Calculated properties

- Po3Y in Cmcm, #63: rev-vdW-DF2 volume of the unit cell 534.7 Å³, number of atoms in the cell 16, volume per atom 33.42 Å³
- diindium monoxide (In2O) in Pn-3m, #224: optB88-vdW volume of the unit cell 143.1 Å³, number of formula units Z 2